DFT results

Compound & Symmetry & System & Theory & Result \\
\hline
WSe2 & P-6m2 & - & HSE06 + SOC & n$_{i}$(900 K) 2e+16 per cm³ \\
CuNi$_{6}$O$_{12}$ & Imm2 & (001) facet & r2SCAN & specific surface energy 0.84 J/m2 \\
ordered TaTe$_{1.75}$S$_{0.25}$ & Pm & (001) plane strained biaxially by +4.5%, remaining dimensions unchanged & rev-vdW-DF2 & electronic DOS in a window of about ±0.4 eV centered on the Fermi energy 0.594 states/eV per atom; strain energy 44.25 meV per atom; mean in-plane normal stress in the tension-positive convention 5.587 GPa \\
NaLaNiCuAs2 & P3m1 & 1 + 1 superlattice & HSE06 & E$_{form}$ -0.77 eV atom⁻¹ \\
SrCuMnSe$_{3}$ & Cmcm & V$_\text{Se}^{0}$ defect (3-fold site), 36-atom supercell & PBEsol+DMFT & largest paramagnetic-state d-shell local moment at long times 4.320 Bohr magnetons; largest instantaneous d-shell magnetic moment 4.381 Bohr magnetons \\
La$_{2}$NiSi & Amm2 & - & r²SCAN+rVV10 & rigidity modulus 18 GPa; elastic modulus 49 GPa \\
TiTa$_{2}$Nb$_{6}$ & C2/m & - & r2SCAN & imaginary part of the interband dielectric function at 0.5 eV 145; imaginary part of the interband dielectric function at 0.75 eV 60; imaginary part of the interband dielectric function at 1 eV 29; imaginary part of the interband dielectric function at 1.25 eV 19; imaginary part of the interband dielectric function at 1.5 eV 16; imaginary part of the interband dielectric function at 2 eV 14 \\
Ca$_{2}$RhCuSn$_{4}$ & Amm2 & - & r2SCAN & zz component of the Rh electric-field-gradient tensor in its principal axis system -3.82 ×10²¹ V/m²; η$_{Q}$(Rh) 0.82; zz component of the Cu electric-field-gradient tensor in its principal axis system -0.51 ×10²¹ V/m²; η$_{Q}$(Cu) 0.00; Cu quadrupolar coupling constant C$_{Q}$ (absolute value) 2.69 MHz; highest Cu NQR frequency 1.34 MHz \\
BaY5Bi6 & C2/m & - & r²SCAN+rVV10 & rigidity modulus 27.3 GPa; elastic modulus 69.9 GPa; Poisson's ratio 0.28; volumetric mass density 7.68 g/cc; bulk modulus under hydrostatic loading 53.3 GPa; elastic anisotropy index Aᵁ 2.1 \\
ZnNi$_{2}$SbO$_{6}$ & R3 & - & r²SCAN+U & elastic constant C$_{15}$ 1.6 GPa \\
β-Zn$_{2}$V$_{2}$O$_{7}$ & - & (001) biaxial strain, ε = -1.5% & r2SCAN & CBM effective mass 1.43 m_e \\
LiLa2VO6 & P-1 & at 300 K & r2SCAN & 50% thermal conductivity accumulation frequency 60 cm-1; 90% thermal conductivity accumulation frequency 324 cm-1 \\